{"formula": "La3MnAlS7", "sg": "P63", "xc": "DFT (r2SCAN)", "mass-specific heat capacity at 300 K [kJ/(kg K)]": 0.383}